Calculated properties

Calculations on Cu<sub>2</sub>HfTa<sub>2</sub>WO<sub>11</sub> [C2/c, No. 15] (temperature: 300) with r2SCAN+U yield a c-axis lattice thermal conductivity at 300 K from the Boltzmann transport equation with r2SCAN+U of 2.93 W/m-K.
With r2SCAN+U, we obtain for potassium cuprate(III) [Pmmm, No. 47] (temperature: 300) a c-axis lattice thermal conductivity at 300 K from the Boltzmann transport equation with r2SCAN+U of 5.06 W/m-K.